RbInGeCl6 (space group P21)
functional: the learned potential PET-MAD, at its own relaxed structure and not DFT's
volume after relaxation with a machine learning potential: 38.12 Å³ per atom
ML-potential energy of formation for structures optimised with the same potential: -1.362 eV per atom
ML-potential decomposition energy (negative if stable, all structures relaxed with the same potential): 101 meV/atom

W7Al (space group P4/mmm)
functional: the learned potential PET-MAD, at its own relaxed structure and not DFT's
volume after relaxation with a machine learning potential: 15.80 Å³ per atom
ML-potential energy of formation for structures optimised with the same potential: 0.046 eV per atom
ML-potential decomposition energy (negative if stable, all structures relaxed with the same potential): 81 meV/atom

trigonal GdO4Zn3 (space group P3, No. 143)
functional: the learned potential PET-OMATPES, at its own relaxed structure and not DFT's
volume after relaxation with a machine learning potential: 13.40 Å³ per atom
ML-potential energy of formation for structures optimised with the same potential: -2.087 eV per atom
ML-potential decomposition energy (negative if stable, all structures relaxed with the same potential): 95 meV/atom